Q: What does r²SCAN+rVV10 give for monoclinic TlIrOCl4 (C2/m)?
A: The E_hull is 82 meV per atom, the cohesive energy (E_coh) is 3.45 eV/atom, the DOS at the Fermi level is 0.45 per eV per atom, the bare linear specific-heat coefficient γb is 7.49 mJ/(mol K²), the crystal density is 6.08 g/cc and the SOC-corrected formation energy is -0.855 eV/atom.

Q: What does PBEsol+DMFT give for tetragonal YFe2Ge2 (I4/mmm) ((001) plane strained biaxially by +0.75%)?
A: The electronic specific heat coefficient is 19.400 mJ/(mol K²).
When unstrained YFe2Ge2 (ThCr2Si2 type, I4/mmm) is measured, the Sommerfeld coefficient is 100 mJ/(mol K²) (heat capacity).